First-principles data

Calculations on amorphous NbScO4 on GaN with r2SCAN with hybrid band edges (remark: a learned potential made the glass) yield a hole barrier of 1.228 eV.